Task: estimate the HSE06 result for GaPV₂O₈ (space group C2/m).
Answer: maximum atom-resolved spin moment 0.749 μB